Computed values

r2SCAN meta-GGA run on Sr3CaSc3In4GaO16 in Pm finished: Fröhlich coupling constant for electrons = 1.67, large-polaron binding energy Ep (electrons) = 113.3 meV, effective mass of the large electron polaron = 0.531 m0, Fröhlich coupling constant for holes = 7.16, average energy of the polar LO modes = 66 meV, high-frequency dielectric constant ε∞ used in the polaron model = 4.16